Calculated properties

compound & symmetry & method & remark & result \\
\hline
chalcopyrite copper gallium telluride & - & HSE06 + spin-orbit coupling & - & intrinsic conductivity per unit relaxation time (σ/τ) at T = 600 K 3.5e-05 ×10¹⁸ per Ω m s; intrinsic conductivity per unit relaxation time (σ/τ) at T = 900 K 0.0037 ×10¹⁸ per Ω m s \\
Pt3Si & Pnma & r2SCAN + spin-orbit coupling & The undoped crystal's own electrons and holes change the coefficient by 10 μV/K or more up to 10²¹ per cm³ at 300 K, up to 10²¹ at 600 K and up to 10²¹ at 900 K, and the second set's often at heavier doping and lower temperature too. Those values hang on the overlap, and on giving electrons and holes the same relaxation time & intrinsic conductivity per unit relaxation time (σ/τ) at T = 300 K 100 ×10¹⁸ per Ω m s; intrinsic conductivity per unit relaxation time (σ/τ) at T = 600 K 110 ×10¹⁸ per Ω m s; intrinsic conductivity per unit relaxation time (σ/τ) at T = 900 K 120 ×10¹⁸ per Ω m s \\
Au2PtMgO4 & P2/m & r2SCAN + spin-orbit coupling & The undoped crystal's own electrons and holes change the coefficient by 10 μV/K or more up to 10¹⁹ per cm³ at 300 K, up to 10¹⁹ at 600 K and up to 10²⁰ at 900 K, and the second set's often at heavier doping and lower temperature too. Those values hang on the gap, and on giving electrons and holes the same relaxation time. r2SCAN usually makes a gap too narrow. HSE06 gives these bands a gap of 0.75 eV & intrinsic conductivity per unit relaxation time (σ/τ) at T = 300 K 0.27 ×10¹⁸ per Ω m s; intrinsic conductivity per unit relaxation time (σ/τ) at T = 600 K 1.9 ×10¹⁸ per Ω m s; intrinsic conductivity per unit relaxation time (σ/τ) at T = 900 K 4.7 ×10¹⁸ per Ω m s \\
Bi2Ni4ZrHf2Sb2 & I-42m & r2SCAN + spin-orbit coupling & The undoped crystal's own electrons and holes change the coefficient by 10 μV/K or more up to 10¹⁸ per cm³ at 600 K and up to 10¹⁹ at 900 K, and the second set's often at heavier doping and lower temperature too. Those values, of which some even have their sign reversed, hang on the gap, and on giving electrons and holes the same relaxation time. HSE06 gives these bands a gap of 0.61 eV & intrinsic electrical conductivity in the a direction divided by the relaxation time at 300 K 4.8e-05 ×10¹⁸ per Ω m s; intrinsic electrical conductivity in the a direction divided by the relaxation time at 600 K 0.037 ×10¹⁸ per Ω m s; intrinsic electrical conductivity in the a direction divided by the relaxation time at 900 K 0.43 ×10¹⁸ per Ω m s; undoped electrical conductivity over relaxation time along the c axis at 300 K 2.2e-05 ×10¹⁸ per Ω m s; undoped electrical conductivity over relaxation time along the c axis at 600 K 0.021 ×10¹⁸ per Ω m s; undoped electrical conductivity over relaxation time along the c axis at 900 K 0.30 ×10¹⁸ per Ω m s \\
ordered CdTe0.75Se0.25 & R3m & HSE06 + spin-orbit coupling & - & intrinsic electrical conductivity in the a direction divided by the relaxation time at 600 K 0.00039 ×10¹⁸ per Ω m s; intrinsic electrical conductivity in the a direction divided by the relaxation time at 900 K 0.013 ×10¹⁸ per Ω m s; undoped electrical conductivity over relaxation time along the c axis at 600 K 0.00030 ×10¹⁸ per Ω m s; undoped electrical conductivity over relaxation time along the c axis at 900 K 0.010 ×10¹⁸ per Ω m s \\
Au2CaGeSe4 & I222 & r2SCAN + spin-orbit coupling & The undoped crystal's own electrons and holes change the coefficient by 10 μV/K or more up to 10¹⁸ per cm³ at 900 K, and the second set's often at heavier doping and lower temperature too. Those values hang on the gap, and on giving electrons and holes the same relaxation time. r2SCAN usually makes a gap too narrow. HSE06 gives these bands a gap of 1.52 eV & intrinsic electrical conductivity in the a direction divided by the relaxation time at 600 K 7e-05 ×10¹⁸ per Ω m s; intrinsic electrical conductivity in the a direction divided by the relaxation time at 900 K 0.0047 ×10¹⁸ per Ω m s; intrinsic b-axis conductivity normalised by the relaxation time τ at 600 K 0.00013 ×10¹⁸ per Ω m s; intrinsic b-axis conductivity normalised by the relaxation time τ at 900 K 0.0083 ×10¹⁸ per Ω m s; undoped electrical conductivity over relaxation time along the c axis at 600 K 8.9e-05 ×10¹⁸ per Ω m s; undoped electrical conductivity over relaxation time along the c axis at 900 K 0.0057 ×10¹⁸ per Ω m s \\
ordered Cd0.5Zn0.5Te & I-42d & r2SCAN + spin-orbit coupling & - & intrinsic conductivity per unit relaxation time (σ/τ) at T = 900 K 0.0021 ×10¹⁸ per Ω m s \\
Pd3NiZrHf2As4 & Pm & r2SCAN + spin-orbit coupling & The undoped crystal's own electrons and holes change the coefficient by 10 μV/K or more up to 10²⁰ per cm³ at 300 K, up to 10²¹ at 600 K and up to 10²¹ at 900 K, and the second set's often at heavier doping and lower temperature too. Those values, of which some even have their sign reversed, hang on the overlap, and on giving electrons and holes the same relaxation time. r2SCAN can close a real gap. HSE06 gives these bands no gap & intrinsic conductivity per unit relaxation time (σ/τ) at T = 300 K 16 ×10¹⁸ per Ω m s; intrinsic conductivity per unit relaxation time (σ/τ) at T = 600 K 19 ×10¹⁸ per Ω m s; intrinsic conductivity per unit relaxation time (σ/τ) at T = 900 K 22 ×10¹⁸ per Ω m s \\
Al4CoPr & Pmma & r2SCAN + spin-orbit coupling & The undoped crystal's own electrons and holes change the coefficient by 10 μV/K or more up to 10²¹ per cm³ at 300 K, up to 10²¹ at 600 K and up to 10²¹ at 900 K, and the second set's often at heavier doping and lower temperature too. Those values, of which some even have their sign reversed, hang on the overlap, and on giving electrons and holes the same relaxation time. In the DFT code and without spin-orbit coupling, HSE06 gives these bands no gap & undoped electrical conductivity over relaxation time along the c axis at 300 K 84 ×10¹⁸ per Ω m s; undoped electrical conductivity over relaxation time along the c axis at 600 K 84 ×10¹⁸ per Ω m s; undoped electrical conductivity over relaxation time along the c axis at 900 K 86 ×10¹⁸ per Ω m s \\
weberite-type Ag2Te2O7 & - & HSE06 + spin-orbit coupling & - & intrinsic electrical conductivity in the a direction divided by the relaxation time at 600 K 0.027 ×10¹⁸ per Ω m s; intrinsic electrical conductivity in the a direction divided by the relaxation time at 900 K 0.37 ×10¹⁸ per Ω m s; intrinsic b-axis conductivity normalised by the relaxation time τ at 600 K 0.032 ×10¹⁸ per Ω m s; intrinsic b-axis conductivity normalised by the relaxation time τ at 900 K 0.44 ×10¹⁸ per Ω m s; undoped electrical conductivity over relaxation time along the c axis at 600 K 0.017 ×10¹⁸ per Ω m s; undoped electrical conductivity over relaxation time along the c axis at 900 K 0.24 ×10¹⁸ per Ω m s \\
1T-platinum diselenide & P-3m1 & HSE06 + spin-orbit coupling & - & intrinsic conductivity per unit relaxation time (σ/τ) at T = 300 K 1.8 ×10¹⁸ per Ω m s; intrinsic conductivity per unit relaxation time (σ/τ) at T = 600 K 5.1 ×10¹⁸ per Ω m s; intrinsic conductivity per unit relaxation time (σ/τ) at T = 900 K 11 ×10¹⁸ per Ω m s \\
Zn2Na2O3 & P2_1/c & r2SCAN + spin-orbit coupling & - & intrinsic conductivity per unit relaxation time (σ/τ) along the best-conducting principal axis at T = 900 K 0.00040 ×10¹⁸ per Ω m s; second-largest principal value of intrinsic σ/τ at 900 K 0.00035 ×10¹⁸ per Ω m s; undoped σ/τ along the least conducting axis at 900 K 0.00033 ×10¹⁸ per Ω m s \\
GaAuHf & P-6m2 & HSE06 + spin-orbit coupling & - & intrinsic conductivity per unit relaxation time (σ/τ) at T = 300 K 110 ×10¹⁸ per Ω m s; intrinsic conductivity per unit relaxation time (σ/τ) at T = 600 K 110 ×10¹⁸ per Ω m s; intrinsic conductivity per unit relaxation time (σ/τ) at T = 900 K 120 ×10¹⁸ per Ω m s \\
Ge7Si25 & P1 & HSE06 + spin-orbit coupling & - & intrinsic conductivity per unit relaxation time (σ/τ) along the best-conducting principal axis at T = 600 K 0.00042 ×10¹⁸ per Ω m s; intrinsic conductivity per unit relaxation time (σ/τ) along the best-conducting principal axis at T = 900 K 0.024 ×10¹⁸ per Ω m s; second-largest principal value of intrinsic σ/τ at 600 K 0.00041 ×10¹⁸ per Ω m s; second-largest principal value of intrinsic σ/τ at 900 K 0.024 ×10¹⁸ per Ω m s; undoped σ/τ along the least conducting axis at 600 K 0.00037 ×10¹⁸ per Ω m s; undoped σ/τ along the least conducting axis at 900 K 0.022 ×10¹⁸ per Ω m s \\
Al2CTe & I-42d & HSE06 + spin-orbit coupling & - & intrinsic electrical conductivity in the a direction divided by the relaxation time at 900 K 0.0032 ×10¹⁸ per Ω m s; undoped electrical conductivity over relaxation time along the c axis at 900 K 0.0020 ×10¹⁸ per Ω m s \\
Janus SnSeS & P3m1 & HSE06 + spin-orbit coupling & - & intrinsic electrical conductivity in the a direction divided by the relaxation time at 900 K 0.0024 ×10¹⁸ per Ω m s; undoped electrical conductivity over relaxation time along the c axis at 900 K 0.00074 ×10¹⁸ per Ω m s \\
GaCd2AgTe4 & I-42m & r2SCAN + spin-orbit coupling & The undoped crystal's own electrons and holes change the coefficient by 10 μV/K or more up to 10¹⁸ per cm³ at 900 K, and the second set's often at heavier doping and lower temperature too. Those values hang on the gap, and on giving electrons and holes the same relaxation time. r2SCAN usually makes a gap too narrow. HSE06 gives these bands a gap of 1.18 eV & intrinsic electrical conductivity in the a direction divided by the relaxation time at 600 K 0.0013 ×10¹⁸ per Ω m s; intrinsic electrical conductivity in the a direction divided by the relaxation time at 900 K 0.032 ×10¹⁸ per Ω m s; undoped electrical conductivity over relaxation time along the c axis at 600 K 0.0014 ×10¹⁸ per Ω m s; undoped electrical conductivity over relaxation time along the c axis at 900 K 0.032 ×10¹⁸ per Ω m s \\
TiInCuS4 & Imma & HSE06 + spin-orbit coupling & - & undoped electrical conductivity over relaxation time along the c axis at 300 K 9.3e-06 ×10¹⁸ per Ω m s; undoped electrical conductivity over relaxation time along the c axis at 600 K 0.0073 ×10¹⁸ per Ω m s; undoped electrical conductivity over relaxation time along the c axis at 900 K 0.094 ×10¹⁸ per Ω m s \\
Bi2Sr2O2S3 & C2/m & HSE06 + spin-orbit coupling & - & intrinsic conductivity per unit relaxation time (σ/τ) at T = 900 K 0.00038 ×10¹⁸ per Ω m s \\
SiS (silicon monosulfide) & Cmc2_1 & HSE06 + spin-orbit coupling & - & intrinsic electrical conductivity in the a direction divided by the relaxation time at 600 K 0.00077 ×10¹⁸ per Ω m s; intrinsic electrical conductivity in the a direction divided by the relaxation time at 900 K 0.021 ×10¹⁸ per Ω m s; intrinsic b-axis conductivity normalised by the relaxation time τ at 600 K 0.00049 ×10¹⁸ per Ω m s; intrinsic b-axis conductivity normalised by the relaxation time τ at 900 K 0.012 ×10¹⁸ per Ω m s; undoped electrical conductivity over relaxation time along the c axis at 600 K 0.0044 ×10¹⁸ per Ω m s; undoped electrical conductivity over relaxation time along the c axis at 900 K 0.12 ×10¹⁸ per Ω m s \\
BiAgBaSe3 & P2_1/m & HSE06 + spin-orbit coupling & - & intrinsic conductivity per unit relaxation time (σ/τ) at T = 600 K 0.00060 ×10¹⁸ per Ω m s; intrinsic conductivity per unit relaxation time (σ/τ) at T = 900 K 0.023 ×10¹⁸ per Ω m s \\
ZnCaBaP2 & Cmc2_1 & HSE06 + spin-orbit coupling & - & intrinsic conductivity per unit relaxation time (σ/τ) at T = 600 K 5.2e-05 ×10¹⁸ per Ω m s; intrinsic conductivity per unit relaxation time (σ/τ) at T = 900 K 0.0045 ×10¹⁸ per Ω m s \\
MoCaN3 & C2/m & HSE06 + spin-orbit coupling & - & intrinsic conductivity per unit relaxation time (σ/τ) along the best-conducting principal axis at T = 900 K 0.00092 ×10¹⁸ per Ω m s; second-largest principal value of intrinsic σ/τ at 900 K 0.00076 ×10¹⁸ per Ω m s; undoped σ/τ along the least conducting axis at 900 K 9.8e-05 ×10¹⁸ per Ω m s \\
TmTlSe2 & R-3m & r2SCAN + spin-orbit coupling & - & intrinsic electrical conductivity in the a direction divided by the relaxation time at 900 K 0.0031 ×10¹⁸ per Ω m s; undoped electrical conductivity over relaxation time along the c axis at 900 K 0.0071 ×10¹⁸ per Ω m s \\